{"compound": "ZnAlON", "space_group": "Pmc21", "method": "r2SCAN", "unit cell volume (8 atoms) [Å³]": 88.24}
{"compound": "Y4BiAsO4", "space_group": "C2/m", "method": "MACE-MPA-0 (machine-learned potential)", "unit cell volume (Z = 2) [Å³]": 390.9}
{"compound": "SnGe2S5O", "space_group": "P1, triclinic", "method": "MACE-MPA-0+D3(BJ) (machine-learned potential)", "unit cell volume (9 atoms) [Å³]": 205.5}
{"compound": "PbFCl-type LaSeF", "space_group": "P4/nmm, tetragonal", "method": "r2SCAN", "unit cell volume (6 atoms) [Å³]": 123.8}
{"compound": "AuSe3", "space_group": "P4/mmm, tetragonal", "method": "PBE+D4", "unit cell volume [Å³]": 86.23, "number of formula units Z": 1}
{"compound": "D019 Ti3Ga", "space_group": "P63/mmc", "method": "PBEsol", "unit cell volume [Å³]": 125.8, "number of formula units Z": 2, "volume per atom [Å³]": 15.72}
{"compound": "MnFeCo2Pd6", "space_group": "P2_1/m, monoclinic", "method": "PBEsol", "unit cell volume [Å³]": 270.5, "number of atoms in the cell": 20, "volume per atom [Å³]": 13.52}
{"compound": "V4RhPt", "space_group": "F-43m, cubic", "method": "PET-OMAD-S (machine-learned potential)", "unit cell volume [Å³]": 312.8, "number of formula units Z": 4}
{"compound": "LaRhPb3", "space_group": "I4mm, tetragonal", "method": "PBE", "unit cell volume (10 atoms) [Å³]": 285.9, "volume per atom [Å³]": 28.59}
{"compound": "Ti4Rh5Al", "space_group": "P4/mmm, tetragonal", "method": "PET-OMAD-S (machine-learned potential)", "unit cell volume [Å³]": 141.5, "number of atoms in the cell": 10}
{"compound": "ScIrO4", "space_group": "P2/c, monoclinic", "method": "r2SCAN", "unit cell volume (12 atoms) [Å³]": 136.1, "volume per atom [Å³]": 11.34}
{"compound": "AuAlSe2", "space_group": "I-42d", "method": "PBEsol+D4", "unit cell volume (16 atoms) [Å³]": 374.0, "volume per atom [Å³]": 23.38}
{"compound": "MnAl2I2Br6", "space_group": "C2/m", "method": "r2SCAN+U+rVV10", "unit cell volume (22 atoms) [Å³]": 732.4}
{"compound": "In2Si2O7", "space_group": "C2/m", "method": "PBE+D3(BJ)", "unit cell volume [Å³]": 271.0, "number of formula units Z": 2}
{"compound": "HfZrO4", "space_group": "P2_1/m, monoclinic", "method": "MACE-MPA-0+D3(BJ) (machine-learned potential)", "unit cell volume [Å³]": 135.7, "number of atoms in the cell": 12}
{"compound": "KCdClBr2", "space_group": "P2_1/m, monoclinic", "method": "r2SCAN+D3(BJ)-ATM", "unit cell volume (Z = 2) [Å³]": 300.4, "volume per atom [Å³]": 30.04}
{"compound": "AlTaC2", "space_group": "P4/mmm, tetragonal", "method": "MACE-MPA-0 (machine-learned potential)", "unit cell volume [Å³]": 42.99, "number of formula units Z": 1}
{"compound": "HoCo2B2", "space_group": "I4/mmm", "method": "r2SCAN", "unit cell volume (Z = 2) [Å³]": 115.1}
{"compound": "GeC", "space_group": "P4_2/mnm, tetragonal", "method": "HSE06", "unit cell volume [Å³]": 99.36, "number of atoms in the cell": 8}
{"compound": "ScNi5", "space_group": "P6/mmm, hexagonal", "method": "RPBE", "unit cell volume [Å³]": 79.73, "number of formula units Z": 1}
{"compound": "Hf2O(PO4)2", "space_group": "C2/m, monoclinic", "method": "r2SCAN", "unit cell volume [Å³]": 338.5, "number of atoms in the cell": 26}
{"compound": "GaIn3Sb3As", "space_group": "Pmm2", "method": "PET-MAD-S 1.6 (machine-learned potential)", "unit cell volume [Å³]": 253.1, "number of formula units Z": 1}
{"compound": "IrSn2", "space_group": "Fm-3m, cubic", "method": "MS2", "unit cell volume (Z = 4) [Å³]": 252.9}
{"compound": "HoCuF4", "space_group": "Cmmm, orthorhombic", "method": "r2SCAN+rVV10", "unit cell volume [Å³]": 157.1, "number of atoms in the cell": 12}